Simulation summary

Sc3IrGa5 (space group P-62m) by PET-OMat-S (machine-learned potential) → G$_H$ 59.57 GPa, Young's modulus E in the Hill approximation 148.3 GPa, single-crystal elastic constant C11 165.3 GPa, single-crystal elastic constant C12 50.61 GPa, single-crystal elastic constant C13 72.49 GPa, single-crystal elastic constant C33 149.4 GPa
RuFeTa$_6$ (space group Amm2), superlattice with a 1 + 1 repeat by PET-OMat-S (machine-learned potential) → G$_H$ 65.30 GPa, Young's modulus E in the Hill approximation 177.1 GPa, highest Γ-point phonon frequency of the simulation cell 199.0 1/cm, Poisson's ratio (Voigt–Reuss–Hill average) 0.356, aggregate compressional wave velocity V$_P$ 4.345 km s⁻¹, v$_t$ (polycrystal) 2.054 km s⁻¹
Al$_4$B$_2$As$_5$Sb (space group P3m1) by r²SCAN → G$_H$ 45.59 GPa, Young's modulus E in the Hill approximation 114.8 GPa, single-crystal elastic constant C11 134.8 GPa, single-crystal elastic constant C12 48.09 GPa, single-crystal elastic constant C13 40.20 GPa, single-crystal elastic constant C33 192.1 GPa
ZnSrBaSi (space group R3m) by PET-OMat-S (machine-learned potential) → G$_H$ 9.80 GPa, Young's modulus E in the Hill approximation 26.31 GPa, single-crystal elastic constant C11 69.45 GPa, single-crystal elastic constant C12 12.69 GPa, single-crystal elastic constant C13 11.03 GPa, single-crystal elastic constant C33 46.73 GPa
Zn$_2$Ge$_2$As$_3$P (space group C2) by MACE-MPA-0 (machine-learned potential) → G$_H$ 29.51 GPa, Young's modulus E in the Hill approximation 77.20 GPa, Poisson's ratio (Voigt–Reuss–Hill average) 0.308, aggregate compressional wave velocity V$_P$ 4.673 km s⁻¹, v$_t$ (polycrystal) 2.460 km s⁻¹, θ$_D$^el 289.5 K
Be$_3$HgSTe$_3$ (space group Amm2) by MACE-MPA-0 (machine-learned potential) → G$_H$ 30.25 GPa, Young's modulus E in the Hill approximation 78.13 GPa, Poisson's ratio (Voigt–Reuss–Hill average) 0.291, aggregate compressional wave velocity V$_P$ 4.273 km s⁻¹, v$_t$ (polycrystal) 2.319 km s⁻¹, θ$_D$^el 268.2 K
TiRb$_2$Cl$_4$Br$_2$ (space group I4/mmm) by PET-OMat-S+D3(BJ) (machine-learned potential) → G$_H$ 7.28 GPa, Young's modulus E in the Hill approximation 18.76 GPa, Poisson's ratio (Voigt–Reuss–Hill average) 0.289, aggregate compressional wave velocity V$_P$ 2.718 km s⁻¹, v$_t$ (polycrystal) 1.481 km s⁻¹, θ$_D$^el 160.2 K
Zn$_2$Hg$_2$CdSe$_5$ (space group R3m) by Stillinger-Weber (force field) → G$_H$ 24.66 GPa, Young's modulus E in the Hill approximation 64.83 GPa, single-crystal elastic constant C11 100.3 GPa, single-crystal elastic constant C12 44.41 GPa, single-crystal elastic constant C13 36.92 GPa, single-crystal elastic constant C33 88.73 GPa
ZnRbCsH$_4$ (space group Cmcm) by PET-OMat-S (machine-learned potential) → G$_H$ 9.27 GPa, Young's modulus E in the Hill approximation 21.98 GPa, Poisson's ratio (Voigt–Reuss–Hill average) 0.186, aggregate compressional wave velocity V$_P$ 2.534 km s⁻¹, v$_t$ (polycrystal) 1.574 km s⁻¹, θ$_D$^el 196.2 K
SnNi$_8$Ge (space group C2/m) by MACE-MPA-0 (machine-learned potential) → G$_H$ 45.81 GPa, Young's modulus E in the Hill approximation 123.7 GPa, Poisson's ratio (Voigt–Reuss–Hill average) 0.351, aggregate compressional wave velocity V$_P$ 4.912 km s⁻¹, v$_t$ (polycrystal) 2.356 km s⁻¹, θ$_D$^el 332.9 K
In$_3$Al$_3$P$_2$As$_3$Sb (space group Pmm2) by PET-OMAD-S (machine-learned potential) → G$_H$ 29.11 GPa, Young's modulus E in the Hill approximation 75.34 GPa, highest Γ-point phonon frequency of the simulation cell 378.4 1/cm, enthalpy of mixing ΔH$_{mix}$ from the Pmm2 end members In$_6$P$_2$As$_3$Sb and Al$_6$P$_2$As$_3$Sb 14.79 meV/atom, Poisson's ratio (Voigt–Reuss–Hill average) 0.294, Vickers hardness H$_V$ from an empirical formula 4.396 GPa
Au$_4$Sr$_3$BaSb$_4$ (space group C2/m) by PBEsol → G$_H$ 29.72 GPa, Young's modulus E in the Hill approximation 75.17 GPa, Poisson's ratio (Voigt–Reuss–Hill average) 0.265, aggregate compressional wave velocity V$_P$ 3.347 km s⁻¹, v$_t$ (polycrystal) 1.894 km s⁻¹, θ$_D$^el 206.6 K